First-principles data

crystal; space group; case; functional; remark; ΔEf [eV]
Sn₂Cd₂As₃Sb; #5; neutral Sn on the Sb site (Sn_Sb), relative to the pure elements, supercell of 32 atoms; DFT-HSE06; doubtful: it includes the strain energy of another functional's geometry; 1.04